Simulation summary

When substitutional Fe on the Al site in melt-quenched amorphous AlN is calculated with HSE06 (remark: this method missed its lab check in oxides; a learned potential made the glass; only 3 of 6 sites gave a value), the standard deviation over sites of the vertical level above valence band (charge 0 to +1) is 0.19 eV.
We ran HSE06 on substitutional N on the O site in melt-quenched amorphous In2O3 (remark: this method missed its lab check; a learned potential made the glass) and found that its standard deviation over sites of the vertical level above valence band (charge 0 to +1) is 0.21 eV and its standard deviation over sites of the vertical level above valence band (charge -1 to 0) is 0.22 eV.
We ran HSE06 on interstitial Co in melt-quenched amorphous HfO2 (remark: this method missed its lab check; a learned potential made the glass) and found that its standard deviation over sites of the vertical level above valence band (charge +3 to +2) is 0.28 eV, its standard deviation over sites of the vertical level above valence band (charge +2 to +1) is 0.35 eV, its standard deviation over sites of the vertical level above valence band (charge +1 to +2) is 0.22 eV and its standard deviation over sites of the vertical level above valence band (charge 0 to +1) is 0.38 eV.
We ran HSE06 on C on O's site in amorphous Al3O3N (remark: this method missed its lab check in oxides; a learned potential made the glass; often inside a band) and found that its standard deviation over sites of the vertical level above valence band (charge +1 to +2) is 0.28 eV and its standard deviation over sites of the vertical level above valence band (charge -1 to -2) is 0.62 eV.
When substitutional H on the O site in melt-quenched amorphous Nb2O5 is calculated with HSE06 (remark: this method missed its lab check; a learned potential made the glass; only 3 of 6 sites gave a value), the standard deviation over sites of the vertical level above valence band (charge -1 to 0) is 0.28 eV.
We ran HSE06 on substitutional N on the O site in melt-quenched amorphous LaAlO3 (remark: this method missed its lab check; a learned potential made the glass; only 3 of 6 sites gave a value) and found that its standard deviation over sites of the vertical level above valence band (charge 0 to +1) is 0.18 eV.
We ran HSE06 on substitutional As on the Si site in melt-quenched amorphous La2Si2O7 (remark: this method missed its lab check; a learned potential made the glass) and found that its standard deviation over sites of the vertical level above valence band (charge 0 to +1) is 0.51 eV, its standard deviation over sites of the vertical level above valence band (charge 0 to -1) is 0.54 eV and its standard deviation over sites of the vertical level above valence band (charge -1 to 0) is 0.39 eV.
We ran HSE06 on interstitial H in melt-quenched amorphous Al2HfO5 (remark: this method missed its lab check; a learned potential made the glass; only 3 of 12 sites gave a value) and found that its standard deviation over sites of the vertical level above valence band (charge 0 to +1) is 0.14 eV.
When substitutional In on the Sr site in melt-quenched amorphous SrTiO3 is calculated with HSE06 (remark: this method missed its lab check; a learned potential made the glass), the standard deviation over sites of the vertical level above valence band (charge 0 to +1) is 0.35 eV, the standard deviation over sites of the vertical level above valence band (charge 0 to -1) is 0.30 eV and the standard deviation over sites of the vertical level above valence band (charge -1 to 0) is 0.42 eV.
When Co on Si's site in amorphous HfSiO4 is calculated with HSE06 (remark: this method missed its lab check; a learned potential made the glass), the standard deviation over sites of the vertical level above valence band (charge +1 to 0) is 0.61 eV, the standard deviation over sites of the vertical level above valence band (charge 0 to -1) is 0.36 eV, the standard deviation over sites of the vertical level above valence band (charge -1 to 0) is 0.39 eV, the standard deviation over sites of the vertical level above valence band (charge -1 to -2) is 0.64 eV, the standard deviation over sites of the vertical level above valence band (charge -2 to -1) is 0.45 eV and the standard deviation over sites of the vertical level above valence band (charge -3 to -2) is 0.36 eV.
When substitutional Cr on the Si site in melt-quenched amorphous Al2SiO5 is calculated with HSE06 (remark: this method missed its lab check; a learned potential made the glass; HSE06 spreads holes too much in silica), the standard deviation over sites of the vertical level above valence band (charge +1 to 0) is 0.43 eV, the standard deviation over sites of the vertical level above valence band (charge 0 to -1) is 0.64 eV, the standard deviation over sites of the vertical level above valence band (charge -1 to 0) is 0.71 eV and the standard deviation over sites of the vertical level above valence band (charge -2 to -1) is 0.67 eV.